DFT results

- ThSi (Pnma, no. 62): vdW-DF-cx cell volume 190.2 Å³, number of formula units Z 4
- Ti4N (Pm-3m): DFT-HSE06 cell volume 71.11 Å³, number of formula units Z 1
- V6CrOs4Ru (Imm2, no. 44): r2SCAN+rVV10 conventional cell volume (Z = 2) 316.1 Å³
- AlPO4 (P21, no. 4): DFT-PBEsol conventional cell volume 189.6 Å³, number of formula units Z 2